First-principles data

DFT-PBE run on La2NiZn3 intermetallic [Cm] finished: volumetric mass density = 6.91 g cm⁻³, formation energy ΔE_cp relative to the most competing phases = 28 meV per atom, E_coh per atom = 3.11 eV atom⁻¹, N(E_F) = 0.66 per eV per atom
DFT (LDA) run on NaCl-type barium monotelluride finished: ν (Hill average) = 0.271, speed of sound (longitudinal, polycrystalline) = 3.359 km/s, speed of sound (shear waves, polycrystal) = 1.882 km/s, θ_D from elastic constants = 181.4 K